Calculated properties

Formula & Space group & Functional & Elastic stiffness C44 [GPa] & Elastic stiffness C55 [GPa] & Elastic stiffness C66 [GPa] \\
\hline
Rb4Ag2SbAs & Amm2 & r²SCAN+rVV10 & 3.5 & 18.0 & 6.0 \\